ThOTe in No. 129 by r2SCAN+rVV10 -> rms displacement along one axis at 298 K (Th) 0.069 Å, rms displacement along one axis at 298 K (O) 0.082 Å, rms displacement along one axis at 298 K (Te) 0.078 Å
CuAl in No. 62 by r2SCAN -> rms displacement along one axis at 298 K (Cu) 0.088 Å, rms displacement along one axis at 298 K (Al) 0.087 Å